Simulation summary

Q: What does PET-MAD-S 1.6+D3(BJ) (machine-learned potential) give for ordered GaSb0.375As0.625 (space group I-4m2)?
A: The cell volume is 788.3 Å³ and the number of atoms in the cell is 32.

Task: estimate the DFT (PBEsol) result for Al3B5As8 (space group Pm).
Answer: conventional cell volume (16 atoms) 260.3 Å³

Q: What does DFT (LDA) give for α-Mg3Sb2?
A: The cell volume V is 127.1 Å³, the number of formula units Z is 1 and the volume per atom is 25.42 Å³.

Q: What does MACE-MPA-0 (machine-learned potential) give for CoNiCu2 (space group R-3m)?
A: The unit cell volume (hexagonal axes, Z = 3) is 136.4 Å³.

Task: estimate the r2SCANh result for SbTeI (space group C2/m).
Answer: unit cell volume 451.9 Å³ and number of atoms in the cell 12

Task: estimate the r2SCAN+D4 result for Bi2O2Te (space group I4/mmm).
Answer: cell volume V (10 atoms) 201.4 Å³

Task: estimate the DFT (PBEsol) result for Nb3V (space group Cmcm).
Answer: unit cell volume (Z = 4) 262.7 Å³ and volume per atom 16.42 Å³

Q: What does DFT (r2SCAN) give for ScPb2BiO6 (space group P2_1/c)?
A: The unit-cell volume (Z = 2) is 281.1 Å³ and the volume per atom is 14.06 Å³.

Q: What does DFT (r2SCAN) give for CaMg2S3 (space group P-3m1)?
A: The volume of the conventional unit cell is 116.2 Å³, the number of atoms in the cell is 6 and the volume per atom is 19.36 Å³.

Task: estimate the DFT (r2SCAN) result for LiBeVO4 (space group R3).
Answer: cell volume (hexagonal axes) 1378 Å³, number of formula units Z 18 and volume per atom 10.94 Å³

Q: What does PET-OMAD-S (machine-learned potential) give for La2Pt8NiPd (space group P6/mmm)?
A: The volume of the conventional unit cell is 430.6 Å³ and the number of formula units Z is 2.

Task: estimate the rev-vdW-DF2 result for Al2Ga3N3As2 (space group R3m).
Answer: unit-cell volume (hexagonal axes, 30 atoms) 474.6 Å³

Task: estimate the DFT (r2SCAN) result for Ba2Mg2P2O (space group P6_3/mmc).
Answer: volume of the conventional unit cell 332.2 Å³ and number of formula units Z 2

Task: estimate the r2SCAN+rVV10 result for NaLaSe4 (space group P4/nbm).
Answer: unit cell volume 307.3 Å³ and number of formula units Z 2

Q: What does DFT (r2SCAN) give for Ca6SSe3Te2 (space group C2/m)?
A: The unit cell volume is 665.5 Å³ and the number of formula units Z is 2.

Q: What does r2SCAN+rVV10 give for Sr2ZnWO6 (space group Fm-3m)?
A: The conventional cell volume (40 atoms) is 496.4 Å³.